First-principles data

At the DFT-r2SCAN level, CsSb(PO4)2 in R-3 shows a shortest P–O distance of 1.48 Å, a shortest Sb–O distance of 1.96 Å and a shortest Cs–O distance of 3.14 Å.
At the r2SCAN+rVV10 level, Cu3NbTe4 in P-42m shows a compression modulus of 52 GPa.
At the r2SCAN+U shifted to the HSE06 gap level, MnAl2Sb2(PO4)6 in P21/c shows a direct absorption onset at α = 1 μm⁻¹ of 4.75 eV, a calculated absorption onset relative to the band gap of 0.55 eV, a direct absorption onset at α = 10 μm⁻¹ of 6.92 eV, a direct optical absorption coefficient α at λ = 589 nm of 0.00 per μm and an ideal solar conversion efficiency of a 0.5 micron thick PV cell without phonon-assisted absorption of 0.0 %.
According to DFT-r2SCAN, VMo2 in I4/mmm has a reflectance at 450 nm of 59 %, a reflectance at 550 nm of 59 %, a reflectance at 633 nm of 58 % and a reflectance at 650 nm of 59 %.
According to DFT-r2SCAN, Cs3Mo2O6F3 in P63/mmc has an E(VB) − E(VB−1) of 0.00 eV.
At the a dielectric-dependent hybrid + spin-orbit coupling level, the LaAlxLu1−xO3 (x = 0.5)–Sr0.5Pb0.5Zr0.75Ti0.25O3 heterointerface, (001) orientation, at the in-plane lattice constant of LaAl0.5Lu0.5O3 (remark: this method failed a lab check: barrier for electrons) shows a conduction band offset (Sr0.5Pb0.5Zr0.75Ti0.25O3 relative to LaAl0.5Lu0.5O3) of -2.312 eV.
At the r2SCAN+rVV10 shifted to the HSE06 gap level, K2PaBr6 in P21/c shows a zero-frequency electronic refractive index of 1.73, an ε∞ of 2.98, an index of refraction at 589 nm of 1.75, a long-wavelength birefringence of 0.010, a birefringence at a wavelength of 589 nm of 0.011 and a V-number of 39.
At the DFT-r2SCAN level, Rb3NpF8 in I4/mmm shows a convex hull distance ΔE_hull of 0.0 meV per atom, a cohesion energy of 4.52 eV per atom, a crystallographic density Dx of 4.67 g/cm3 and a SOC-corrected formation energy of -3.403 eV per atom.